Simulation summary

At the r2SCAN level, orthorhombic ZnTeO₄ [Pnc2, #30] shows an upper bound on the polarization switching barrier of 130 meV/atom, an upper bound on the polar well depth of 130 meV/atom, an ideal polarisation reversal field (upper limit) of 41.0 MV/cm and an energy of the nonpolar reference structure relative to the polar phase of 130 meV/atom.

At the r2SCAN level, Ag3ZrF7 [Cm] shows an upper bound on the polarization switching barrier of 103 meV/atom, an upper bound on the polar well depth of 76.0 meV/atom, an ideal polarisation reversal field (upper limit) of 117 MV/cm and an energy of the nonpolar reference structure relative to the polar phase of 97.5 meV/atom.